DFT results

Bi₂Te₃(0001) on top of BaO₂H₂(001) / r²SCAN+rVV10 with HSE06 band edges / valence-band offset (film minus the substrate): 0.513 eV / conduction-band offset (film minus the substrate): -5.70 eV
Fm-3m SrTe(100) on P42/mnm TiO2(100) / r²SCAN+rVV10 with HSE06 band edges / valence-band offset (film minus the substrate): 2.75 eV / conduction-band offset (film minus the substrate): 1.57 eV
AlInP₂(001) [zincblende (100)] on top of MgGeP₂(001), coincidence cell 2 / HSE06 hybrid DFT (remark: not checked against measurements) / valence-band offset (film minus the substrate): 0.01 eV / conduction-band offset (film minus the substrate): 0.11 eV
R-3m AgScO2(01-12) on Pm-3m BaSnO3(100) / r²SCAN+rVV10 with HSE06 band edges / valence-band offset (film minus the substrate): 1.10 eV / conduction-band offset (film minus the substrate): 2.04 eV
hexagonal CdS(101̄0) on top of Ge(100), coincidence cell 2 / r²SCAN+rVV10 with HSE06 band edges / valence-band offset (film minus the substrate): -1.87 eV / conduction-band offset (film minus the substrate): -0.350 eV [observed: the interface of Ge with CdS: valence band offset 1.72 eV (in size, average of several experiments, no intralayer), conduction band offset 0 eV (in size, amorphous Ge on cleaved CdS, photoemission)]
NaMgF₃(101) on top of RbBr(100) / r²SCAN+rVV10 with HSE06 band edges / valence-band offset (film minus the substrate): -3.14 eV / conduction-band offset (film minus the substrate): 1.11 eV
Sr₃P₂O₈(011̄2) on top of Ba₂ZnSb₂(011) / r²SCAN+rVV10 with HSE06 band edges / valence-band offset (film minus the substrate): -4.75 eV / conduction-band offset (film minus the substrate): 2.17 eV
BaZrO₃(100) on top of cubic SrZrO₃(100) / r²SCAN+rVV10 with HSE06 band edges / valence-band offset (film minus the substrate): -0.0463 eV / conduction-band offset (film minus the substrate): -0.216 eV